Task: estimate the r2SCAN+rVV10 result for the (10-10) surface of TlCrTe2 (space group P-3m1) (ending in Te over TlCr).
Answer: WF 4.8 eV